When LaSbO₄ in P2₁/c, #14 (at 600 K) is calculated with r2SCAN, the median mean free path of heat carriers is 7.4 nm, the median velocity of the phonons responsible for heat conduction is 2.0 km s⁻¹ and the median τ of heat-carrying phonons is 3.5 ps. We ran HSE06 on CeH₂CP₂O₆ in C2/m, #12 and found that its calculated minimum direct band gap is 3.04 eV and its calculated band-gap energy (incl. SOC) is 2.95 eV. We ran HSE06 on AgPuI₄ in P2/m, #10 and found that its calculated minimum direct band gap is 2.22 eV. When KBaZnInO4 in I-4 is calculated with r2SCANh, the net magnetic moment μ is 0.00 μB per atom. In the lab, Sb2Te3 (R-3m) shows a density of 6.44 g/cm³ (298 K). When Sb₂Te₃ in C2/m, #12 is calculated with optB86b-vdW, the density ρ is 6.43 g cm⁻³, the energy relative to competing phases is 41 meV per atom and the density of states at the Fermi level is 0.01 per eV per atom. We ran r2SCAN on Ga₄SiO₈ in C2/m, #12 and found that its maximum phonon frequency is 947 cm^-1, its highest LO phonon frequency at Γ is 947 cm^-1, its mean phonon frequency is 428 cm^-1, its equivalent Debye temperature for the first phonon frequency moment is 822 K, its widest phononic band gap is 10 cm^-1 and its E_ZPE is 79.7 meV per atom. When CsNa₂P in Pmmn, #59 is calculated with HSE06, the calculated smallest direct gap is 1.008 eV and the direction-averaged hole mass m_h (harmonic mean) is 1.154 mₑ. We ran r2SCAN on Ta₁₄NbW in Cmmm, #65 and found that its 400–700 nm absorption cross section per volume of a sphere in water in the small-particle limit is 18 μm²/μm³ and its 700–1350 nm absorption cross section per volume of a sphere in water in the small-particle limit is 4.1 μm²/μm³. When Pa-3 CoS2(100) on Cmc21 Cs2Se3(010) is calculated with r2SCAN+rVV10 (remark: this method failed a lab check: work of separation), the work per unit area to separate the interface into two free surfaces is 0.40 J m⁻². When RbNb(AsO₄)₂ in C2/m, #12 is calculated with r2SCAN, the hydrostatic pressure coefficient of the energy gap is -82.4 meV/GPa, the calculated dE_g/d ln V is 1.62 eV, the calculated volume deformation potential of the minimum direct band gap is 1.48 eV and the hydrostatic bulk modulus is 19.7 GPa. When NbMnRuRh in F-43m, #216 is calculated with r2SCAN, the DOS at the Fermi level is 0.20 per eV per atom. We ran PET-OMat-S (machine-learned potential) on Pt₂NiSi₂ in P3m1, #156 and found that its ΔE_f is -0.32 eV/atom. We ran r2SCAN+rVV10 on hexagonal V₂AlC(0001)/TiO₂(101) (I4₁/amd) and found that its minimum interfacial distance is 1.84 Å and its interface dipole is -0.21 eV. When KPrF₄ in Pnma, #62 is calculated with r2SCAN (remark: 4f levels left out), the convex hull distance ΔE_hull is 0.0 meV per atom and the density ρ is 4.61 g cm⁻³. We ran r2SCAN on NbMo₂AlC₂ in P6₃/mmc, #194 and found that its DOS within ~0.4 eV of E_F is 0.504 states/eV per atom. When mobile holes (h⁺) in Sn₆SiO₈ in F-43m, #216 is calculated with r2SCAN + spin-orbit coupling, the absolute Seebeck coefficient S(T = 300 K) at doping level N = 1e+18 cm⁻³ is 700 μV K⁻¹, the absolute Seebeck coefficient S(T = 300 K) at doping level N = 1e+19 cm⁻³ is 502 μV K⁻¹, the absolute Seebeck coefficient S(T = 300 K) at doping level N = 1e+20 cm⁻³ is 304 μV K⁻¹ and the absolute Seebeck coefficient S(T = 300 K) at doping level N = 1e+21 cm⁻³ is 110 μV K⁻¹. When Nd₂Zn₆Ge₃ in P-62m, #189 is calculated with r2SCAN (remark: metallic, and in good metals electrons carry most of the heat), the K/G is 1.48, the longitudinal sound velocity is 4.73 km s⁻¹, the transverse wave speed c_T is 2.82 km s⁻¹, the average speed of sound is 3.12 km s⁻¹, the T_D is 351 K and the theoretical minimum κ_L is 0.82 W/(m·K). We ran HSE06 on Rb₂KTlI₄ in P2/m, #10 (+2.4% uniaxial strain along [100], other dimensions held) and found that its calculated band gap is 4.29 eV. We ran AM05 on WNbSiN in Pmm2, #25 (remark: doubtful: it includes the strain energy of another functional's geometry) and found that its ΔE_f is -0.33 eV/atom. We ran r2SCAN+rVV10 on Mn₂GeBr₆ in P-31m, #162 and found that its volume is 27.5 Å^3/atom. We ran r2SCAN+rVV10 on body-centered cubic V(100)/cubic VN(100) and found that its work per unit area to separate the interface into two free surfaces is 5.24 J m⁻², its minimum interfacial distance is 1.89 Å and its Φ(film) − Φ(substrate) is 0.303 eV. We ran r2SCAN on ScTi4Co5 in P4/mmm (remark: metallic, and in good metals electrons carry most of the heat) and found that its K/G is 1.70, its longitudinal sound velocity is 6.38 km s⁻¹, its transverse wave speed c_T is 3.66 km s⁻¹, its average speed of sound is 4.07 km s⁻¹, its T_D is 505 K and its theoretical minimum κ_L is 1.3 W/(m·K). We ran HSE06 + spin-orbit coupling on mobile holes (h⁺) in ZrSe₂S in P2₁/m, #11 and found that its absolute Seebeck coefficient S(T = 300 K) at doping level N = 1e+18 cm⁻³ is 652 μV K⁻¹, its absolute Seebeck coefficient S(T = 300 K) at doping level N = 1e+19 cm⁻³ is 454 μV K⁻¹, its absolute Seebeck coefficient S(T = 300 K) at doping level N = 1e+20 cm⁻³ is 258 μV K⁻¹ and its absolute Seebeck coefficient S(T = 300 K) at doping level N = 1e+21 cm⁻³ is 91 μV K⁻¹. We ran r2SCAN on Sc₅SbAs₄ in I4/m, #87 and found that its worst-axis resistivity scaling figure of merit ρ_0 × λ is 52.6 ×10⁻¹⁶ Ω m². When SiBiS in C2/m is calculated with r2SCAN+rVV10 (remark: doubtful: the k-mesh, or the interpolation on it, may be too coarse), the DOS within ~0.2 eV of E_F is 0.104 states/eV per atom. We ran r2SCAN on FePd₂Pt₅ in I4/mmm, #139 (remark: metallic, and in good metals electrons carry most of the heat) and found that its K/G is 3.00, its longitudinal sound velocity is 4.39 km s⁻¹, its transverse wave speed c_T is 2.11 km s⁻¹, its average speed of sound is 2.37 km s⁻¹, its T_D is 287 K and its theoretical minimum κ_L is 0.79 W/(m·K). When Eu2OCl3 in C2/m is calculated with r2SCAN, the ΔE_f is -2.85 eV/atom. When CaBiBO4 in C2/m is calculated with r2SCAN, the Ca-site bond length averaged over the 9 nearest neighbours is 2.599 Å. When C₆H₅IO in P2₁2₁2₁, #19 is calculated with r2SCAN + spin-orbit coupling, the valence-band spin splitting is 17 meV, the valence-band spin-splitting coefficient α is 0.15 eV Å, the conduction band spin-splitting energy is 21 meV and the coefficient α of the linear-in-k spin splitting in the conduction band is 0.12 eV Å. We ran r2SCAN+U on MnSn2NbO8 in Cmmm and found that its density ρ is 6.13 g cm⁻³ and its DFT+SOC formation energy is -2.235 eV/atom. When zero-dimensional perovskite Cs₄SnBr₆ is calculated with r2SCAN+rVV10, the vibrational free energy at 50 K is 10 meV per atom, the vibrational free energy at 100 K is -2 meV per atom, the vibrational free energy at 200 K is -41 meV per atom, the vibrational free energy at 298 K is -93 meV per atom, the vibrational free energy at 600 K is -296 meV per atom and the vibrational free energy at 1000 K is -626 meV per atom. When C₉H₂₀N₄ in Cmc2₁, #36 is calculated with r2SCAN+rVV10, the effective mass of electrons along the crystallographic a axis is 1.8 mₑ, the electron effective mass along c is 3.7 mₑ and the electron m* (∥ b) is 8.1 mₑ.